Computed values

crystal & space group & case & theory & result & lab value \\
\hline
zinc-blende AlP & F$\bar{4}$3m & +1% (001) biaxial strain & PBEsol & frequency of the lowest Γ-point optical mode (negative values denote imaginary frequencies) 427.0 cm^-1; direction-averaged lattice contribution to the thermal conductivity at 300 K 84.32 W/mK; κ$_{L}$ perpendicular to c at 300 K 86.01 W/mK; c-axis phonon thermal conductivity κ$_{ph}$ at T = 300 K 80.93 W/mK; average lattice thermal conductivity of the isotopically pure crystal at 300 K 84.32 W/mK & unstrained AlP (zincblende, F-43m): thermal conductivity 90 W/(m K) (298 K) \\
GaAlP$_{2}$ & R3m & constrained to the InAlP$_{2}$ lattice & PBEsol & frequency of the lowest Γ-point optical mode (negative values denote imaginary frequencies) 100.4 cm^-1 & - \\
ZnSnO$_{3}$ & R3c & +2% (0001) biaxial strain & PBE & frequency of the lowest Γ-point optical mode (negative values denote imaginary frequencies) 95.99 cm^-1 & - \\
half-Heusler YNiBi & - & - & PBEsol & frequency of the lowest Γ-point optical mode (negative values denote imaginary frequencies) 152.3 cm^-1; direction-averaged lattice contribution to the thermal conductivity at 300 K 8.480 W/mK; average lattice thermal conductivity of the isotopically pure crystal at 300 K 8.571 W/mK & - \\
HfSnS$_{2}$Se$_{2}$ & P2/m & +3% (100) biaxial strain & PET-OMat-S+D3(BJ) (machine-learned potential) & frequency of the lowest Γ-point optical mode (negative values denote imaginary frequencies) 45.95 cm^-1 & - \\
wurtzite GeC & P63mc & at 3 GPa & PBEsol & frequency of the lowest Γ-point optical mode (negative values denote imaginary frequencies) 149.5 cm^-1; direction-averaged lattice contribution to the thermal conductivity at 300 K 272.4 W/mK; κ$_{L}$ perpendicular to c at 300 K 277.3 W/mK; c-axis phonon thermal conductivity κ$_{ph}$ at T = 300 K 262.7 W/mK; average lattice thermal conductivity of the isotopically pure crystal at 300 K 896.6 W/mK & - \\
HfZrCSi & P4/mmm & - & r2SCAN & frequency of the lowest Γ-point optical mode (negative values denote imaginary frequencies) 24.26 cm^-1 & - \\
Mo3Ag & Pm-3m & - & r2SCAN & frequency of the lowest Γ-point optical mode (negative values denote imaginary frequencies) 157.8 cm^-1; total EPC strength λ 0.491; electron mean free path λ (300 K) 7.016 nm & - \\
ZnAl2O4 spinel & Fd-3m & - & PBEsol & frequency of the lowest Γ-point optical mode (negative values denote imaginary frequencies) 188.9 cm^-1; direction-averaged lattice contribution to the thermal conductivity at 300 K 28.86 W/mK; average lattice thermal conductivity of the isotopically pure crystal at 300 K 29.67 W/mK & thermal conductivity 27.3 W/(m K) (ceramic, 97.0% dense, xenon flash) \\
MgSnTa2O8 & Amm2 & - & SevenNet-l3i5 (machine-learned potential) & frequency of the lowest Γ-point optical mode (negative values denote imaginary frequencies) -123.3 cm^-1 & - \\
ZnGa$_{2}$As$_{2}$ & Cmmm & - & PET-OMat-S (machine-learned potential) & frequency of the lowest Γ-point optical mode (negative values denote imaginary frequencies) -38.61 cm^-1 & - \\
SrAg$_{2}$Si$_{2}$ & I4/mmm & - & PBEsol & frequency of the lowest Γ-point optical mode (negative values denote imaginary frequencies) 91.25 cm^-1 & - \\
Ge$_{2}$Ga$_{2}$S$_{5}$ & P$\bar{3}$m1 & - & LDA & frequency of the lowest Γ-point optical mode (negative values denote imaginary frequencies) -80.65 cm^-1 & - \\
Ta$_{2}$VMoC$_{2}$ & P3m1 & - & PBEsol & frequency of the lowest Γ-point optical mode (negative values denote imaginary frequencies) 81.86 cm^-1; basal-plane resistivity due to electron-phonon scattering at 300 K 21.40 μΩ cm; phonon-limited electrical resistivity ρ$_{c}$ at 300 K 19.04 μΩ cm; total EPC strength λ 0.338; electron mean free path λ (300 K) 8.140 nm & - \\
ScInN$_{2}$ & P3m1 & - & MACE-MPA-0 (machine-learned potential) & frequency of the lowest Γ-point optical mode (negative values denote imaginary frequencies) 113.2 cm^-1 & - \\
TiVMoSi$_{6}$ & P2 & - & PET-MAD-S 1.6 (machine-learned potential) & frequency of the lowest Γ-point optical mode (negative values denote imaginary frequencies) 184.3 cm^-1 & - \\